First-principles data

We ran GGA-PBEsol on Sn3Ge2Si in Imm2, No. 44 and found that its cell volume is 334.1 Å³ and its number of atoms in the cell is 12.
When CoIrPt2CuAl5 in Pm, No. 6 is calculated with GGA-PBEsol, the cell volume is 132.3 Å³ and the number of formula units Z is 1.
When CoAuSn8 in C222 is calculated with GGA-PBE, the cell volume (Z = 2) is 498.6 Å³.
We ran GGA-PBE on UPTe in I4/mmm and found that its cell volume is 283.3 Å³, its number of formula units Z is 4 and its volume per atom is 23.61 Å³.
When ZnSe in P6_3/mmc, No. 194 is calculated with OFR2, the cell volume (4 atoms) is 74.24 Å³.
When Mn2Fe4CdSn in R-3m, No. 166 is calculated with GGA-PBE, the cell volume (hexagonal axes) is 334.8 Å³ and the number of atoms in the cell is 24.
When CaZnOS in P63mc is calculated with vdW-DF2, the cell volume (8 atoms) is 148.9 Å³.
When Bi2ZnTiO6 in Amm2, No. 38 is calculated with r²SCAN, the cell volume (20 atoms) is 278.0 Å³ and the volume per atom is 13.90 Å³.
We ran r²SCAN on CrTiO5 in Pnma, No. 62 and found that its cell volume is 380.2 Å³ and its number of atoms in the cell is 28.
When Ag7Br9 in Imm2, No. 44 is calculated with HSEsol, the cell volume is 834.6 Å³, the number of atoms in the cell is 32 and the volume per atom is 26.08 Å³.
When anti-CdCl2-type Cs2O in R-3m is calculated with MACE-MPA-0 (machine-learned potential), the cell volume (hexagonal axes, Z = 3) is 344.8 Å³.
We ran LAK on Pb3SnTi2O9 in Cmmm, No. 65 and found that its cell volume (Z = 2) is 389.0 Å³ and its volume per atom is 12.97 Å³.
We ran SevenNet-l3i5 (machine-learned potential) on CsAg2ScP2O8 in P-3m1, No. 164 and found that its cell volume is 202.6 Å³, its number of atoms in the cell is 14 and its volume per atom is 14.47 Å³.
When InGa3N3As in P3m1 is calculated with LDA, the cell volume is 117.0 Å³, the number of formula units Z is 1 and the volume per atom is 14.63 Å³.
We ran rev-vdW-DF2 on Pd7Ag in Fm-3m, No. 225 and found that its cell volume is 485.0 Å³ and its number of formula units Z is 4.
We ran GGA-PBE on Al4PSbAs2 in Cm, No. 8 and found that its cell volume (16 atoms) is 389.9 Å³ and its volume per atom is 24.37 Å³.
When Sr2Fe3O6Br in Fmm2, No. 42 is calculated with r²SCAN, the cell volume is 1800 Å³, the number of atoms in the cell is 96 and the volume per atom is 18.75 Å³.
When RbBrF in I4/mmm, No. 139 is calculated with r²SCAN, the cell volume (12 atoms) is 320.7 Å³.
We ran PET-OMat-S (machine-learned potential) on Si3C5 in P-43m, No. 215 and found that its cell volume (8 atoms) is 74.19 Å³.
When Ra3Si6O9N4 in P3 is calculated with r²SCAN, the cell volume is 322.3 Å³, the number of atoms in the cell is 22 and the volume per atom is 14.65 Å³.
We ran r2SCAN+rVV10 on yellow TlI and found that its cell volume is 308.1 Å³ and its number of formula units Z is 4.
When KYMnWO6 in P2_1, No. 4 is calculated with HSE, the cell volume (20 atoms) is 270.4 Å³.
We ran PET-OMat-S (machine-learned potential) on TlAlPAs in Pmm2 and found that its cell volume is 102.9 Å³, its number of atoms in the cell is 4 and its volume per atom is 25.72 Å³.
When Cu2SnS2Se in Cmc2_1, No. 36 is calculated with r2SCAN+SOC, the cell volume is 504.9 Å³ and the number of atoms in the cell is 24.